Simulation summary

Within r2SCAN+U, MgMn5O8 (space group I-4m2) is found to have a volume per atom of 11.1 Å³ per atom.

Within LDA+SOC, CuAl8 (space group I4/mmm) is found to have a volume per atom of 15.1 Å³ per atom.

Within r2SCANh, CdZn2S3 (space group Fdd2) is found to have a volume per atom of 21.3 Å³ per atom.

Sr6ZnGa3 (space group P2_1/m) was studied in r2SCAN, where its volume per atom equals 35.9 Å³ per atom.

BaAuIn3 (space group I4mm) was studied in PET-MAD-S 1.6 (machine-learned potential), where its volume per atom equals 27.8 Å³ per atom.

BaOsO4I (space group C2/m) was studied in r2SCAN+rVV10, where its volume per atom equals 22.6 Å³ per atom.

Within r2SCAN, Nb10ZnAl4 (space group P4_2/mnm) is found to have a volume per atom of 16.9 Å³ per atom.

Within r2SCAN, LaSeS (space group P4bm) is found to have a volume per atom of 24.6 Å³ per atom.